Calculated properties

compound & symmetry & case & functional & result \\
\hline
Mg2Pt3Cu & Cmmm & - & DFT-r2SCAN & unscreened plasma energy of the conduction electrons 6.43 eV; unscreened plasma energy (minimum over polarisation directions) 6.20 eV; position of the lowest plasmon resonance 16.84 eV; localized surface plasmon resonance quality factor −ε$_{1}$/ε$_{2}$ at 633 nm 0.32; total solar absorptance of an opaque surface 34 %; light transmittance τ$_{v}$ of a 10 nm layer 27 % \\
SrLa5Au6 & Cmmm & - & DFT-r2SCAN & electronic DOS at the Fermi energy 0.75 per eV per atom \\
TiPd2Pt & P4/mmm & - & DFT-r2SCAN & G-modulus 105 GPa; tensile modulus 271 GPa; transverse contraction ratio 0.29; density ρ 12.7 g/cm³; B 219 GPa; universal anisotropy index A^U 0.37 \\
Sr$_{2}$CoO$_{3}$ & Immm, orthorhombic & at the lattice parameters of Ca$_{2}$CoO$_{3}$ & DFT-r2SCAN & average nearest-neighbor distance ⟨d$_{NN}$⟩ 2.034 Å; average Sr-site bond length (7 nearest neighbors) 2.446 Å \\
K$_{3}$AgCu$_{2}$F$_{9}$ & P$\bar{1}$, triclinic & - & r²SCAN+U & magnetization M 0.00 Bohr magnetons per atom \\
TiAgZn$_{6}$ & P4/mmm, tetragonal & - & DFT-r2SCAN & stiffness coefficient c$_{11}$ 178 GPa; stiffness coefficient c$_{12}$ 51.4 GPa; stiffness coefficient c$_{13}$ 86.2 GPa; stiffness coefficient c$_{33}$ 142 GPa; stiffness coefficient c$_{44}$ 67.8 GPa; stiffness coefficient c$_{66}$ 32.1 GPa \\
Li$_{2}$BaSiS$_{4}$ & I$\bar{4}$2m, tetragonal & - & DFT-r2SCAN & m$_{e}$* in the ab plane 0.49 m_0; electron effective mass along c 0.40 m_0 \\
RbSb(PO4)2 & P-3 & - & DFT-HSE06 & calculated direct gap E$_{g}$^dir 5.39 eV; calculated energy gap including spin-orbit interaction 5.23 eV; calculated spin-orbit-corrected direct band-gap energy 5.39 eV \\
C$_{8}$H$_{17}$NO$_{2}$ & P2$_{1}$, monoclinic & - & r²SCAN+rVV10 & stiffness coefficient c$_{46}$ 1.3 GPa \\
YSc$_{2}$Zn & Immm, orthorhombic & - & DFT-r2SCAN & stiffness coefficient c$_{11}$ 107 GPa; stiffness coefficient c$_{12}$ 40.4 GPa; stiffness coefficient c$_{13}$ 37.6 GPa; stiffness coefficient c$_{22}$ 115 GPa; stiffness coefficient c$_{23}$ 17.6 GPa; stiffness coefficient c$_{33}$ 124 GPa \\
Y3ScSe6 & R-3 & - & r²SCAN+rVV10 & m$_{e}$* in the ab plane 2.8 m_0; electron effective mass along c 1.5 m_0 \\
Zn$_{3}$As$_{2}$O$_{6}$ & Pbam, orthorhombic & - & DFT-r2SCAN & CBM effective mass 1.60 m_0 \\